First-principles data

Within hybrid DFT (HSE06), Si6GeSn5 in P3m1 is found to have a calculated electronic band gap of 0.00 eV. SmCuPb in P63mc was studied in hybrid DFT (HSE06) (remark: 4f levels left out), where its calculated electronic band gap equals 0.00 eV. Mn5Si3-type Y₅Si₃ was studied in r²SCAN+rVV10, where its calculated electronic band gap equals 0.00 eV. When it is measured, the band gap is 0 eV (a metal, no gap). Within hybrid DFT (HSE06), Na3Er3ZrS8 in R-3m (remark: 4f levels left out) is found to have a calculated electronic band gap of 2.75 eV. hexagonal Sr₇H₁₂Br₂ in P6̄, #174 was studied in hybrid DFT (HSE06), where its calculated electronic band gap equals 4.79 eV. L10 PdFe was studied in DFT (r2SCAN), where its calculated electronic band gap equals 0.00 eV. trigonal Al₂Pt₂LaSc in P3̄m1, #164 (at 4 GPa) was studied in DFT (PBEsol), where its calculated electronic band gap equals 0.00 eV. Within HSEsol, monoclinic Zn₂La₂SbAsO₂ in P2/m, #10 is found to have a calculated electronic band gap of 1.16 eV. tetragonal AlAgGeS₄ in I4̄, #82 was studied in GW (G₀W₀@r²SCAN), where its calculated electronic band gap equals 3.69 eV. Within hybrid DFT (HSE06), MAX-phase Hf₂GeC is found to have a calculated electronic band gap of 0.00 eV. Within GW (G₀W₀@HSE06), rhombohedral In₃As₄F₉ in R3̄m, #166 (start: HSE06) is found to have a calculated electronic band gap of 2.34 eV. Within hybrid DFT (HSE06), tetragonal CsSb₄F₁₃ in I4̄, #82 is found to have a calculated electronic band gap of 6.05 eV. cubic Cs₂ZnFeC₆N₆ in Fm3̄m, #225 was studied in hybrid DFT (HSE06), where its calculated electronic band gap equals 5.95 eV. cubic U₃LaAs₄ in Pm3̄m, #221 was studied in HISS, where its calculated electronic band gap equals 0.00 eV. Sr3La3Sn4 in Amm2 was studied in DFT (r2SCAN), where its calculated electronic band gap equals 0.00 eV. monoclinic CuY₂Se₄ in P2₁/m, #11 was studied in DFT (r2SCAN), where its calculated electronic band gap equals 0.00 eV.